DFT results

KBiSSe (space group R3m), neutral S_Se center, 28 atoms/cell / HSE / average outward relaxation of the first-neighbor shell around the defect -0.051 Å / largest displacement magnitude among host-lattice atoms 0.065 Å